{"compound": "B1 F7 Pd1", "space_group": "P2/c, No. 13", "method": "r²SCAN", "unit-cell volume (18 atoms) [Å³]": 247.7, "volume per atom [Å³]": 13.76}
{"compound": "Ge1 P1 Se2 Y4", "space_group": "P2/m, No. 10", "method": "r²SCAN", "unit-cell volume [Å³]": 194.0, "number of atoms in the cell": 8}
{"compound": "Co1 Ge1 Ni1 Si1", "space_group": "Pmc21, No. 26", "method": "GGA-PBEsol", "unit-cell volume [Å³]": 98.01, "number of formula units Z": 2}
{"compound": "B4 H15 Li3", "space_group": "Cmmm, No. 65", "method": "r²SCAN", "unit-cell volume [Å³]": 1565, "number of formula units Z": 8, "volume per atom [Å³]": 8.890}